Computed values

| Crystal | Symmetry | System | Theory | Strain normal to the (0001) plane [%] |
|---|---|---|---|---|
| Ag3AuTeSe | R3 | biaxially strained by -0.8% in the (0001) plane | HSE06 | 0.333 |
| CsNa2BiBr6 | R3 | +1.2% biaxial strain in the (0001) plane | r2SCAN | -1.097 |